When tetragonal BaCoIrAs2 in I-4m2, #119 is calculated with r²SCAN, the average QTAIM atomic volume of Ba is 26.2 Å3, the average QTAIM atomic volume of Co is 13.0 Å3, the average QTAIM atomic volume of Ir is 21.4 Å3 and the average QTAIM atomic volume of As is 22.2 Å3.
We ran r2SCAN+rVV10 on cubic MgCd7Te8 in F-43m, #216 (temperature: 300 K) and found that its frequency at 50% cumulative lattice thermal conductivity is 23 cm^-1 and its frequency at 90% cumulative lattice thermal conductivity is 49 cm^-1.
When CdSnP2 chalcopyrite (temperature: 300) is calculated with r2SCAN+rVV10, the phonon thermal conductivity κ_ph in the direction where it is highest, from the Boltzmann equation with r2SCAN at room temperature is 16.64 W/m·K, the isotropic average of the lattice thermal conductivity tensor at room temperature without isotopic disorder (phonon Boltzmann equation, r2SCAN meta-GGA) is 17.34 W/m·K, the τ_4ph⁻¹/τ_tot⁻¹ for heat-carrying modes (r2SCAN-BTE, T = 300 K) is 18.6 %, the thermal-conductivity-weighted median phonon mean free path at room temperature from r2SCAN BTE calculations is 297.5 nm, the lattice contribution to the thermal conductivity along a at room temperature (Boltzmann transport, r2SCAN functional) is 16.57 W/m·K and the κ_ph(300 K) parallel to b from the Peierls–Boltzmann equation at the r²SCAN level is 16.57 W/m·K. Measurements on it find a thermal conductivity of 14 W/(m K) (chalcopyrite, 300 K).
We ran GGA-PBEsol on the (100) surface of BeAg2SnS4 in I-4 (14.1 Å film) and found that its surface EA is 4.1 eV.
When KEuFeH6 in F-43m is calculated with r²SCAN, the nearest-neighbour Fe–H distance is 1.60 Å, the nearest-neighbour Eu–H distance is 2.65 Å and the nearest-neighbour K–H distance is 2.65 Å.
We ran r2SCAN+rVV10 on the B1 LaBi (100)/cubic Fe (100) interface and found that its interface separation energy is 1.53 J/m², its minimum interfacial distance is 2.71 Å and its V_CPD is -0.06 eV.
We ran r²SCAN on trigonal Sc9In3N2 in P-3m1, #164 and found that its B_0 is 91 GPa.
When tetragonal SrMg2Ag2 in I4/mmm, #139 is calculated with r²SCAN, the Ag 4d orbital occupancy per atom is 9.9 and the occupied Ag 4d band centre relative to E_F is -5.23 eV.
When orthorhombic Ca7RhN6 in Ibam, #72 is calculated with r2SCAN shifted to the HSE06 gap, the theoretical absorption onset energy minus bandgap is 0.02 eV, the energy at which direct absorption first reaches 10 per micrometre is 1.33 eV, the direct absorption coefficient at 589 nm is 11 per μm and the ideal solar cell efficiency for a 0.5 μm thick absorber with direct absorption only is 32.5 %.
When orthorhombic TiTaPt2AlCu3 in Pmm2, #25 (under biaxial strain of -3% in the (001) plane) is calculated with HSE, the theoretical band gap is 0.0 eV.
When Cu(001) on Sr-ended SrZrO3(101) (orthorhombic perovskite structure) is calculated with r2SCAN+rVV10 with HSE06 band edges, the electron barrier height is 1.80 eV.
We ran PET-OMAD-S (machine-learned potential) on ZrTiS4 in P-1 and found that its volume is 19 Å3/atom.
When Na4Zn2SnGe in Amm2 is calculated with r²SCAN, the average QTAIM atomic volume of Na is 11.2 Å3, the average QTAIM atomic volume of Zn is 27.9 Å3, the average QTAIM atomic volume of Sn is 52.5 Å3 and the average QTAIM atomic volume of Ge is 44.7 Å3.
We ran GGA-PBEsol on cubic Rh3Ir in Pm-3m, #221 (ε = +3% along [001], all other strain components zero) and found that its theoretical band gap is 0.0 eV.
When monoclinic Ca8Mg2Zn in C2/m, #12 is calculated with r²SCAN, the stiffness matrix element C44 is 10.5 GPa, the stiffness matrix element C55 is 7.5 GPa, the stiffness matrix element C66 is 10.1 GPa, the stiffness matrix element C15 is -2.2 GPa, the stiffness matrix element C25 is 2.1 GPa and the stiffness matrix element C35 is -0.1 GPa.
We ran PBEsol+SOC on tetragonal Eu2Zn7Al in P-4m2, #115 and found that its largest on-site spin moment is 6.436 μ_B and its maximum absolute local orbital moment is 0.472 μ_B.